DFT results

Within DFT (r2SCAN), tin thiohypodiphosphate (Sn2P2S6) [P2_1/c] is found to have a conduction-band effective mass of 0.60 m0. Within r2SCAN-L, Ti3NbAl2 [P4/mmm] is found to have an electronic density of states near the Fermi level (within about 0.2 eV) of 0.851 states/eV per atom. Within DFT (r2SCAN), α-boron oxide [P3_121] (T/K = 300) is found to have a median free path ℓ of the phonons that carry heat of 13 nm, a median group velocity of heat-carrying phonons of 3.6 km s⁻¹ and a median relaxation time of heat-carrying phonons of 4.5 ps. Rb4CeDy3S8 [R-3m] was studied in r2SCAN+rVV10, where its in-plane (ab) electron effective mass equals 0.60 m0 and its effective electron mass in the c direction equals 0.74 m0. 119Sn Mössbauer spectroscopy of NaAg2SnF8 [P2/m] was studied in r2SCAN+rVV10, where its Sn isomer shift relative to CaSnO3 or SnO2 equals -0.21 mm/s, its Sn Mössbauer ΔE_Q equals -0.74 mm/s, its V_zz at the Sn nucleus equals 8.35 ×10²¹ V/m² and its EFG asymmetry (Sn) equals 0.67. Within hybrid DFT (HSE06), a configurationally random alloy of Zn0.75Cu0.25O [P6_3mc] is found to have a calculated E_g of 1.92 eV. Within r2SCAN shifted to the HSE06 gap, half-Heusler TaPtGa is found to have a n(0) of 4.12, a high-frequency dielectric constant of 17.0, an optical constant n at 589 nm of 5.29, a direct-transition absorption onset at α = 1 × 10⁴ cm⁻¹ of 1.66 eV, a calculated absorption edge offset above E_g of 0.01 eV and a direct-transition absorption onset at α = 10 × 10⁴ cm⁻¹ of 1.99 eV. R-3m HgIn(10-14) on R-3m RbTbSe2(11-20), fit 2 was studied in r2SCAN+rVV10 with HSE06 band edges (remark: this method failed a lab check: a barrier's change between two metals on one substrate; 4f levels left out), where its electron Schottky barrier equals 0.664 eV and its hole Schottky barrier equals 1.87 eV. TaCu [P-6m2] was studied in HSE12s+SOC, where its lowest Γ-point phonon frequency excluding acoustic modes (imaginary reported as negative) equals 101.3 cm⁻¹. The (100) surface of CaTaO2N [Pmc21] (ending in half a plane of CaO over O) was studied in DFT (r2SCAN), where its outward displacement of the outermost Ca atoms relative to the slab centre equals -0.10 Å and its outward displacement of the outermost O atoms relative to the slab centre equals -0.05 Å. Within r2SCAN+rVV10, Y5AsSe5 [C2/m] is found to have a product of resistivity and electron mean free path along the least favourable axis of 33.0 ×10⁻¹⁶ Ω m². ZrCo4Ni [F-43m] was studied in DFT (r2SCAN), where its V_zz at the Zr nucleus equals 0.00 ×10²¹ V/m², its V_zz at the Co nucleus equals -4.21 ×10²¹ V/m², its EFG asymmetry (Co) equals 0.00, its magnitude of C_Q(Co) equals 42.7 MHz, its max. NQR freq. (Co) equals 9.15 MHz and its V_zz at the Ni nucleus equals 0.00 ×10²¹ V/m².